Computed values

CdCuOS [P4/nmm, No. 129] | r²SCAN | unit cell volume (Z = 2): 129.7 Å³
IrPtSi [F-43m] | HSE | unit cell volume (Z = 4): 177.7 Å³